DFT (LDA) predicts that TiNb2Mn3 in P4/mmm (uniaxial strain ∥ [001]: +3.6%) (remark: doubtful: the average over energy may be far from the value at the Fermi level itself, and can even change the other way) has a DOS within ~0.2 eV of EF of 0.792 states/eV per atom.
DFT (r2SCAN) predicts that CrFeIr2 in P2/m (remark: doubtful) has a DOS within ~0.2 eV of EF of 0.793 states/eV per atom, an electron spin polarization in an energy window around EF of -5.79 % and a largest atomic spin magnetic moment of 2.719 Bohr magnetons.
optPBE-vdW gives CaAl2Sb in P4/mmm (using the CaIn2Sb cell parameters) a DOS within ~0.2 eV of EF of 0.467 states/eV per atom.
WC gives the (010) facet of Sc3NiZn2 in Cmmm (d_slab = 20.6 Å) a DOS within ~0.2 eV of EF of 0.830 states/eV per atom.
hybrid DFT (HSE06) gives ordered PdGe0.2Si0.8 in P4/mmm (using the Ru5GeSi4 cell parameters) (remark: doubtful) a DOS within ~0.2 eV of EF of 0.232 states/eV per atom.
WC gives YAgSn in P6_3mc (biaxially strained by +1.2% in the (0001) plane) a DOS within ~0.2 eV of EF of 0.174 states/eV per atom.
DFT (LDA) predicts that ZrCuSn in P6_3mc has a DOS within ~0.2 eV of EF of 0.404 states/eV per atom.
DFT (r2SCAN) predicts that a (001) surface slab of ZrPdIn2 (film thickness ~10 Å, plane indexed on the ordered lattice, Ga replacing the outermost In atoms) has a DOS within ~0.2 eV of EF of 0.596 states/eV per atom.
hybrid DFT (HSE06) gives CoNiFe in Imm2 a DOS within ~0.2 eV of EF of 0.389 states/eV per atom, an electron spin polarization in an energy window around EF of -44.62 % and a largest atomic spin magnetic moment of 3.315 Bohr magnetons.
DFT (r2SCAN) gives the (110) facet of YSc4Pd5 in P4/mmm (d_slab = 7.0 Å) a DOS within ~0.2 eV of EF of 0.641 states/eV per atom.
r²SCAN+D3(BJ)+SOC gives Mo2ReS3Se3 in Cm a DOS within ~0.2 eV of EF of 0.419 states/eV per atom.
mBEEF predicts that TiAgCoCu in Pmmm has a DOS within ~0.2 eV of EF of 0.928 states/eV per atom and a Fermi velocity averaged over the Fermi surface of 2.559 10⁵ m/s.